First-principles data

We ran r2SCAN+rVV10 on RhTh2 (I4/mcm) and found that its E_form is -0.6 eV/atom.